We ran PET-OMAD-S (machine-learned potential) on MoCu [P4/mmm, tetragonal] and found that its unit-cell volume (2 atoms) is 26.73 Å³.
When KLaSi2O6 [Fm-3m, cubic] is calculated with PBEsol+U, the unit-cell volume is 390.4 Å³ and the number of formula units Z is 4.
We ran r2SCAN+rVV10 on C4H4TlI3N2 [P-1, triclinic] and found that its unit-cell volume (28 atoms) is 567.5 Å³.
When Ba3Fe3O7 [C2/c] is calculated with r2SCAN, the unit-cell volume is 786.8 Å³ and the number of formula units Z is 4.
We ran PET-MAD-S 1.6 (machine-learned potential) on Ta2WCN2 [Amm2] and found that its unit-cell volume is 128.4 Å³, its number of formula units Z is 2 and its volume per atom is 10.70 Å³.
We ran HSE06 on cubic perovskite CaNbO3 [Pm-3m, cubic] and found that its unit-cell volume is 63.21 Å³, its number of formula units Z is 1 and its volume per atom is 12.64 Å³.
When Ni2FeGa [Fm-3m, cubic] is calculated with r2SCAN, the unit-cell volume is 185.9 Å³, the number of atoms in the cell is 16 and the volume per atom is 11.62 Å³.
We ran r2SCAN+rVV10 on Bi5CuS8 [F-43m, cubic] and found that its unit-cell volume is 1477 Å³, its number of formula units Z is 4 and its volume per atom is 26.37 Å³.
We ran rSCAN on RhGe2 [Fm-3m] and found that its unit-cell volume is 204.0 Å³, its number of formula units Z is 4 and its volume per atom is 17.00 Å³.
When ceria (CeO2) [Fm-3m, cubic] is calculated with r2SCAN+D4, the unit-cell volume (12 atoms) is 159.8 Å³ and the volume per atom is 13.31 Å³.
We ran r2SCAN on CaAl2As2 [R-3m] and found that its unit-cell volume (hexagonal axes, 15 atoms) is 349.3 Å³ and its volume per atom is 23.29 Å³.
We ran GFN1-xTB (tight binding) on InGa5BAs7 [R3m, rhombohedral] and found that its unit-cell volume (hexagonal axes, Z = 3) is 947.5 Å³.